Simulation summary

compound & symmetry & functional & absorption of a small sphere in water (400 to 700 nm) [μm²/μm³] & absorption of a small sphere in water (700 to 1350 nm) [μm²/μm³] \\
\hline
CuAg9 & Cmmm, #65 & r²SCAN & 50 & 0.38 \\
Sr5AuZn4 & P4/mmm, #123 & r²SCAN & 42 & 6.9 \\
RhPt2Cu8 & C2/m & r²SCAN & 17 & 3.7 \\
Ba2ZnGe3 & P6_3/mmc, #194 & r²SCAN & 13 & 3.2 \\